Simulation summary

r2SCAN+D3(BJ)+SOC gives Sc2Cu2In (space group P4/mbm, #127) a conventional cell volume (10 atoms) of 175.2 Å³ and a volume per atom of 17.52 Å³.